{"compound": "potassium terbium telluride KTbTe₄", "space_group": "#125", "system": "(110) face", "method": "PBEsol", "surface energy γ [J m⁻²]": 0.38}
{"compound": "Tl3BSe2S", "space_group": "P21/m", "system": "(11-1) surface", "method": "r2SCAN+rVV10", "surface energy γ [J m⁻²]": 0.28}
{"compound": "Sr₇LaTa₆V₂O₂₄", "space_group": "#146", "system": "(0001) face", "method": "r²SCAN", "surface energy γ [J m⁻²]": 1.32}
{"compound": "strontium palladium silicide SrPd₂Si₂", "space_group": "#139", "system": "(103) face", "method": "r²SCAN", "surface energy γ [J m⁻²]": 0.91}
{"compound": "copper cadmium indium selenide CuCd₂InSe₄", "space_group": "#8", "system": "(010) face", "method": "RPBE", "surface energy γ [J m⁻²]": 0.16}
{"compound": "thallium indium selenide TlInSe", "space_group": "#12", "system": "(100) face, slab thickness = 5.4 Å", "method": "LDA", "remark": "doubtful: it includes the strain energy of another functional's geometry", "surface energy γ [J m⁻²]": 0.33}
{"compound": "half-Heusler MgNiSb", "system": "(100) face, NM calculation", "method": "r²SCAN", "surface energy γ [J m⁻²]": 1.23}
{"compound": "barium copper mercury oxide Ba₂CuHgO₄", "space_group": "#123", "system": "(110) face, terminated at a different atomic plane", "method": "r²SCAN", "remark": "may be polar", "surface energy γ [J m⁻²]": 1.10}
{"compound": "Zr-Ir-In compound ZrIr₂In", "space_group": "#139", "system": "(100) face, slab thickness = 8.6 Å", "method": "LDA", "remark": "doubtful: it includes the strain energy of another functional's geometry", "surface energy γ [J m⁻²]": 2.23}
{"compound": "cobalt platinum phosphide CoPtP₄", "space_group": "#14", "system": "(010) face, NM calculation", "method": "r²SCAN", "surface energy γ [J m⁻²]": 1.22}
{"compound": "Sc2Hf3N4", "space_group": "P-3m1", "system": "(10-11) surface, 5.4 Å film", "method": "HSE06", "remark": "doubtful: it includes the strain energy of another functional's geometry", "surface energy γ [J m⁻²]": 2.30}
{"compound": "rubidium strontium tantalum oxide RbSr₂TaO₅", "space_group": "#71", "system": "(010) face, slab thickness = 6.2 Å", "method": "SevenNet-0 (machine-learned potential)", "surface energy γ [J m⁻²]": 0.79}
{"compound": "palladium arsenide Pd₄As", "space_group": "#114", "system": "(001) face, slab thickness = 11.3 Å", "method": "r²SCAN", "surface energy γ [J m⁻²]": 1.54}
{"compound": "Mn-Zn-Ga compound Mn₅ZnGa₄", "space_group": "#123", "system": "(111) face", "method": "r²SCAN", "surface energy γ [J m⁻²]": 1.38}
{"compound": "magnesium cadmium telluride Mg₃CdTe₄", "space_group": "#115", "system": "(001) face, terminated by a half-occupied layer of Cd, with Te beneath", "method": "r2SCAN+rVV10", "surface energy γ [J m⁻²]": 0.47}
{"compound": "niobium arsenide NbAs", "space_group": "#109", "system": "(001) face", "method": "r2SCAN+rVV10", "surface energy γ [J m⁻²]": 2.39}
{"compound": "indium aluminum arsenide In₄AlAs₅", "space_group": "#119", "system": "(001) face", "method": "r²SCAN", "surface energy γ [J m⁻²]": 0.76}
{"compound": "Sc₆As₅Te", "space_group": "#12", "system": "(131) face", "method": "r2SCAN+rVV10", "surface energy γ [J m⁻²]": 0.82}
{"compound": "Zr2Si", "space_group": "I4/mcm", "system": "(112) surface", "method": "r2SCAN+rVV10", "surface energy γ [J m⁻²]": 2.37}
{"compound": "Eu3H", "space_group": "P63/mcm", "system": "(10-10) surface", "method": "r²SCAN", "surface energy γ [J m⁻²]": 0.59}
{"compound": "PdCu3", "space_group": "I4/mmm", "system": "(100) surface, 3.7 Å film", "method": "PET-OMat-S (machine-learned potential)", "surface energy γ [J m⁻²]": 1.57}
{"compound": "Ti2Ni-type Mg₂Pd", "system": "(111) face", "method": "r²SCAN", "surface energy γ [J m⁻²]": 1.00}
{"compound": "Mg9W12(OH)2S24I4Cl12", "space_group": "P3", "system": "(0001) surface", "method": "r²SCAN", "surface energy γ [J m⁻²]": 0.01}
{"compound": "Pt-Zn compound PtZn₃", "space_group": "#59", "system": "(100) face, slab thickness = 4.4 Å", "method": "PBEsol", "surface energy γ [J m⁻²]": 1.17}
{"compound": "FeCo₄Ni₂CuB₄", "space_group": "#6", "system": "(111̄) face", "method": "r²SCAN", "surface energy γ [J m⁻²]": 2.53}
{"compound": "NiNb3Se6", "space_group": "P6322", "system": "(0001) surface, ending in half a plane of Ni over 3 Se", "method": "r²SCAN", "surface energy γ [J m⁻²]": 0.43}
{"compound": "sodium copper fluoride NaCuF₂", "space_group": "#166", "system": "(011̄2) face", "method": "r2SCAN+rVV10", "surface energy γ [J m⁻²]": 0.34}
{"compound": "aluminum vanadium oxide Al₃VO₆", "space_group": "#148", "system": "(001) face", "method": "r2SCAN+U", "surface energy γ [J m⁻²]": 1.64}
{"compound": "LiW₂O₄I₂Br₃", "space_group": "#15", "system": "(100) face", "method": "r2SCAN+rVV10", "surface energy γ [J m⁻²]": 0.10}
{"compound": "TaNbGeSi₃", "space_group": "#99", "system": "(102) face", "method": "PBEsol", "surface energy γ [J m⁻²]": 2.08}
{"compound": "Ba3Si4", "space_group": "P42/mnm", "system": "(001) surface, ending in half a plane of Ba over Ba", "method": "r²SCAN", "surface energy γ [J m⁻²]": 0.68}
{"compound": "Ge₃As₂P", "space_group": "#12", "system": "(201̄) face, P-terminated, with 2 As beneath", "method": "r2SCAN+rVV10", "surface energy γ [J m⁻²]": 0.17}